We ran r2SCAN+rVV10 on triclinic BeBr₁₀Sc₆ (P1̄, no. 2) and found that its energy above the convex hull is 8 meV/atom, its cohesive energy per atom is 4.19 eV/atom and its density is 4.09 g/cm3. When BAsO3 (P-1) is calculated with r2SCAN+rVV10, the energy above the convex hull is 59 meV/atom, the cohesive energy per atom is 5.46 eV/atom and the density is 3.60 g/cm3. When K3NpO4(O2)2 (P21/c) is calculated with DFT (r2SCAN), the energy above the convex hull is 55 meV/atom, the cohesive energy per atom is 4.24 eV/atom, the density is 3.83 g/cm3 and the formation energy with SOC is -1.797 eV/atom. We ran r2SCAN+U on monoclinic Ca₂CoO₆Ti (P2₁/c, no. 14) and found that its energy above the convex hull is 53 meV/atom and its density is 4.45 g/cm3. When orthorhombic BaMnSe₃Sr (Cmcm, no. 63) is calculated with r2SCAN+rVV10, the energy above the convex hull is 41 meV/atom, the cohesive energy per atom is 4.50 eV/atom and the density is 4.83 g/cm3. When tetragonal Al₅Cs₃Ga₄ (I4̄m2, no. 119) is calculated with DFT (r2SCAN), the energy above the convex hull is 0.0 meV/atom, the cohesive energy per atom is 2.75 eV/atom and the density is 4.19 g/cm3. When tetragonal Ni₂O₄Zn (I4₁/a, no. 88) is calculated with r2SCAN+U, the energy above the convex hull is 0.0 meV/atom and the density is 5.95 g/cm3. When monoclinic K₂O₅Rb₂Sb₂ (Cm, no. 8) is calculated with DFT (r2SCAN), the energy above the convex hull is 14 meV/atom, the cohesive energy per atom is 3.70 eV/atom, the density is 3.84 g/cm3 and the formation energy with SOC is -1.646 eV/atom. We ran DFT (r2SCAN) on Ba3NpO6 (C2/m) and found that its energy above the convex hull is 10 meV/atom, its cohesive energy per atom is 5.94 eV/atom, its density is 6.74 g/cm3 and its formation energy with SOC is -3.219 eV/atom. In the lab, Ba3NpO6 (phase not stated) shows a formation enthalpy of -3085.6 kJ/mol (single crystal, 298 K). We ran r2SCAN+rVV10 on C6H15N3O7 (C2/c) and found that its energy above the convex hull is 236 meV/atom, its cohesive energy per atom is 4.27 eV/atom and its density is 1.62 g/cm3. We ran r2SCAN+rVV10 on rhombohedral Ag₄S₈ScY₃ (R3̄m, no. 166) and found that its energy above the convex hull is 38 meV/atom, its cohesive energy per atom is 4.91 eV/atom and its density is 5.03 g/cm3. We ran r2SCAN+rVV10 on cubic PbSe₂ (Pa3̄, no. 205) and found that its energy above the convex hull is 67 meV/atom, its cohesive energy per atom is 3.21 eV/atom, its density is 6.56 g/cm3 and its formation energy with SOC is -0.314 eV/atom.